Simulation summary

crystal & space group & method & result \\
\hline
La-Ru-Rh-Ir compound La$_{8}$RuRh$_{2}$Ir & P2/m & DFT (r2SCAN) & average Bader charge of La 1.05 e; average Bader charge of Ru -2.07 e; average Bader charge of Rh -2.03 e; average Bader charge of Ir -2.25 e \\
Cu$_{2}$GaAlTe$_{4}$ (copper gallium aluminum telluride) & I$\bar{4}$ & r2SCAN+rVV10 & average Bader charge of Cu 0.21 e; average Bader charge of Ga 0.69 e; average Bader charge of Al 1.97 e; average Bader charge of Te -0.77 e \\
PbIn$_{2}$NpBr$_{8}$ (lead indium neptunium bromide) & P2/m & r2SCAN+U & average Bader charge of Pb 1.23 e; average Bader charge of In 0.78 e; average Bader charge of Np 2.15 e; average Bader charge of Br -0.62 e \\
MnRh2O4 & Fd-3m & r2SCAN+U & average Bader charge of Mn 1.51 e; average Bader charge of Rh 1.35 e; average Bader charge of O -1.05 e \\
C$_{15}$H$_{11}$CrNO$_{3}$ & P$\bar{1}$ & r2SCAN+rVV10 & average Bader charge of N -1.30 e; average Bader charge of H 0.09 e; average Bader charge of Cr 1.19 e; average Bader charge of C 0.19 e; average Bader charge of O -1.24 e \\
Ag-Zn-Al compound AgZn$_{3}$Al & Cm & DFT (r2SCAN) & average Bader charge of Ag -0.41 e; average Bader charge of Zn -0.12 e; average Bader charge of Al 0.77 e \\
NaH$_{3}$SSe & C2/m & r2SCAN+rVV10 & average Bader charge of Na 0.85 e; average Bader charge of H 0.05 e; average Bader charge of Se -0.60 e; average Bader charge of S -0.40 e \\
Tl2Ba4O6(CO3) & Cm & DFT (r2SCAN) & average Bader charge of Tl 1.40 e; average Bader charge of Ba 1.59 e; average Bader charge of C 2.32 e; average Bader charge of O -1.28 e \\
Hf$_{5}$CN$_{4}$ & R$\bar{3}$m & DFT (r2SCAN) & average Bader charge of Hf 2.05 e; average Bader charge of C -2.23 e; average Bader charge of N -2.00 e \\
MoSbO$_{5}$ & P2$_{1}$/c & r2SCAN+U & average Bader charge of Mo 2.68 e; average Bader charge of Sb 3.18 e; average Bader charge of O -1.17 e \\
Zr-Ru-Pt compound Zr$_{6}$RuPt & I4/mmm & DFT (r2SCAN) & average Bader charge of Zr 0.60 e; average Bader charge of Ru -1.62 e; average Bader charge of Pt -1.99 e \\
Hf-Mn-Ga compound Hf$_{3}$Mn$_{8}$Ga & P3m1 & DFT (r2SCAN) & average Bader charge of Hf 1.21 e; average Bader charge of Mn -0.41 e; average Bader charge of Ga -0.35 e \\